rhombohedral SrGa2I6 (R3) by r2SCAN+rVV10 → V_zz(Sr) -2.37 ×10²¹ V/m², EFG asymmetry parameter η at the Sr site 0.00, magnitude of the Sr quadrupole coupling constant 17.5 MHz, highest pure quadrupole resonance frequency of strontium 2.92 MHz
hexagonal Ba10Ge7O3 (P-6m2) by r2SCAN → density of states at the Fermi level 0.37 per eV per atom
trigonal Ti3NiCu8 (P-3m1) by PBEsol → c33 278.4 GPa, c44 50.21 GPa, Poisson's ratio (Hill) 0.421, aggregate compressional wave velocity V_P 4.845 km/s, polycrystalline shear wave velocity 1.785 km/s, Debye temperature Θ_D from the average sound velocity 260.7 K
rhombohedral MgMnTi2O6 (R3) by r2SCAN+U → volume per atom 11 Å³ per atom
tetragonal Ta2WTe (P4/nmm) by r2SCAN+rVV10 → shear modulus μ 44 GPa, elastic modulus (E) 113 GPa
tetragonal Rb2SCl4I2 (I4/mmm) by r2SCAN+D4 (remark: doubtful) → mean clamped-ion dielectric constant 7.250, mean long-wavelength refractive index 2.693
orthorhombic BaCu2Se2 (Pnma) by HSE06 → p-type Fermi surface complexity factor calculated with the HSE06 hybrid functional 1.2, m_h* in the lightest direction (HSE06) 0.28 m0, maximum effective mass of holes over all directions with the HSE06 hybrid functional 1.14 m0, smallest HSE06-calculated vertical energy distance from the hole band to the next band near the VB edge 0.12 eV, assured valence-band Fermi surface complexity factor N_v*K* from HSE06 1.2, assured HSE06 hole DOS effective mass 0.62 m0
Hf4GaC3 (P63/mmc) by r2SCAN → ρλ along the worst axis 106 ×10⁻¹⁶ Ω m²
monoclinic Hf2FeP (P21/m) by r2SCAN → 5d-projected local density of states at the Fermi level per eV per hafnium atom 0.43, 3d-projected local density of states at the Fermi level per eV per iron atom 0.48, 3p-projected local density of states at the Fermi level per eV per phosphorus atom 0.074
cubic Hg2Ir2O7 (Fd-3m) by r2SCAN → bulk modulus B_0 192 GPa
monoclinic Ca8Pt2Bi (C2/m) by r2SCAN → Pt 5d orbital occupancy per atom 9.5, barycentre of the filled part of the Pt 5d band referenced to the Fermi energy -3.17 eV, Bi 6s orbital occupancy per atom 1.9, barycentre of the filled part of the Bi 6s band referenced to the Fermi energy -11.02 eV, Bi 6p orbital occupancy per atom 4.9, barycentre of the filled part of the Bi 6p band referenced to the Fermi energy -2.56 eV
monoclinic Hg2BrF (Cm) by r2SCAN+rVV10 → formation energy relative to the convex hull 74 meV per atom, atomisation energy per atom 1.82 eV atom⁻¹, density 7.99 g/cm3, formation energy per atom including spin-orbit coupling -0.850 eV atom⁻¹
NiS(02-21) (R3m)/Bi2Se3(0001) (R-3m) by r2SCAN+rVV10 (remark: this method failed a lab check: work of separation) → work per unit area to separate the interface into two free surfaces 0.41 J/m²
Ba(OH)2 (P21/c), electrons by r2SCAN+SOC → thermopower S with 1e+18 carriers/cm³ at room temperature -388 μV K⁻¹, thermopower S with 1e+19 carriers/cm³ at room temperature -199 μV K⁻¹, thermopower S with 1e+20 carriers/cm³ at room temperature -61 μV K⁻¹
Zr4N3S (P63/mmc) by r2SCAN → reflectivity at 450 nm 69 %, reflectivity at 550 nm 76 %, reflectivity at 633 nm 71 %, reflectivity at 650 nm 72 %
ScRhAg2 (I4/mmm) by PBEsol → N(E) within ~0.2 eV of E_F 0.368 states/eV per atom, mean Fermi speed 4.817 10⁵ m/s, polycrystalline shear modulus in the Voigt-Reuss-Hill approximation 55.18 GPa, E_VRH 146.3 GPa, c11 191.6 GPa, c12 148.7 GPa
TiSi2(001) (Fddd)/GaGeTe(0001) (R-3m) by r2SCAN+rVV10 with HSE06 band edges (remark: this method failed a lab check: a barrier's change between two metals on one substrate) → Schottky barrier height for electrons 0.139 eV, Schottky barrier height for holes 0.665 eV
rhombohedral MgHg2ZnTe4 (R3m) by PBEsol → ΔE_f -0.4 eV atom⁻¹
orthorhombic Hf4CN (Cmmm) by HSE06 (remark: without LO-TO splitting) → highest Γ-point phonon frequency 649 cm-1
TiCr2 (Fd-3m) by r2SCAN (remark: without LO-TO splitting) → highest Γ-point phonon frequency 410 cm-1
trigonal Mo2Zn9Ga3 (P-3m1) by r2SCAN → bare plasma frequency ω_pl 4.06 eV, rms electron group velocity at E_F 6.44 ×10⁵ m/s, ρ·λ 19.8 ×10⁻¹⁶ Ω m², ω_p,min 4.01 eV, max. plasma freq. 4.16 eV, product of resistivity and electron mean free path along the most favourable axis 18.8 ×10⁻¹⁶ Ω m²
Sr3Cu2Ga2 (Pbcm) by r2SCAN → density of states at the Fermi level 0.52 per eV per atom
cubic Pd3Al (Pm-3m) by MACE-MPA-0 (machine-learned potential) → aggregate compressional wave velocity V_P 4.825 km/s, polycrystalline shear wave velocity 2.415 km/s, Debye temperature Θ_D from the average sound velocity 326.7 K
triclinic PdTi2S6 (P-1) by r2SCAN+rVV10 → m_h at 19° to [100] 0.38 m0, effective mass of holes at an angle of 8° to [101] 2.9 m0, hole effective mass m_h* at 3° from the b* axis 30 m0
rutile tantalum dioxide by r2SCAN → current spin polarisation (positive for majority spin) 0.00 %, lowest Drude plasma frequency in any crystal direction 2.98 eV, plasma frequency maximized over polarization directions 7.58 eV, ρ × λ 12.2 10⁻¹⁶ Ω m², ρλ along the best axis 6.4 10⁻¹⁶ Ω m², highest ρλ among the transport axes 22.6 10⁻¹⁶ Ω m²
Ba3MgIr2O9 (P63/mmc) by r2SCAN → per-axis rms displacement of Ba atoms from equilibrium at 298 K 0.082 angstrom, per-axis rms displacement of Mg atoms from equilibrium at 298 K 0.075 angstrom, per-axis rms displacement of Ir atoms from equilibrium at 298 K 0.058 angstrom, per-axis rms displacement of O atoms from equilibrium at 298 K 0.087 angstrom
monoclinic SrLaIr (P21/m) by r2SCAN → average interband ε₂ between 800 and 2500 nm 31
Sr2CaI6, neutral Ca vacancy defect in a sheet, 45-atom host supercell by HISS → IP 7.5 eV
tetragonal Y5AuZn4 (P4/mmm) by r2SCAN → ρλ along the worst axis 20.2 ×10⁻¹⁶ Ω m²
PtAu3Zn8 (Fmmm) by r2SCAN → ΔE_f -0.2 eV atom⁻¹
monoclinic YSc3O6 (P21/m) by HSE06 → magnetic moment 0.0 Bohr magnetons per atom
rhombohedral Zr5P2S4 (R-3m) by r2SCAN+rVV10 (remark: metallic, and in good metals electrons carry most of the heat) → K/G 1.95, longitudinal sound velocity 5.00 km/s, S-wave velocity V_S 2.76 km/s, Debye sound velocity v_D 3.07 km/s, θ_D 341 K, minimum lattice thermal conductivity 0.81 W/m-K